DFT results

[r2SCAN+rVV10] orthorhombic PtF6 (platinum hexafluoride) [No. 62]: μ_0M_s = 0.26 T, spin polarization at EF = -100 %